the KTaO₃/CaHf₀.₂₅Zr₀.₇₅O₃ interface grown on Ba₀.₅Pb₀.₅SnO₃(001) was studied in a dielectric-dependent hybrid + spin-orbit coupling, where its barrier height for holes going from KTaO3 to CaHf0.25Zr0.75O3 equals 0.502 eV, its calculated band gap Eg of KTaO₃ equals 3.540 eV and its calculated band gap Eg of CaHf0.25Zr0.75O3 equals 6.083 eV.